Simulation summary

Crystal, Space group, Functional, Remark, Excess enthalpy over a mechanical mixture of Cc IO2F and Cc NbO2F [meV per atom]
NbIO4F2, P1, SCAN+rVV10, doubtful: the cell and its end members may not have kept one structure, -5.338